{"compound": "Ba2AsSe3Br", "space_group": "Pnma", "system": "O on Br's site", "method": "HSE06 hybrid DFT", "remark": "further charges may be stable", "(0/-1) thermodynamic transition level above the valence band edge [eV]": 0.31, "(0/-1) thermodynamic transition level below the conduction band edge [eV]": 2.29}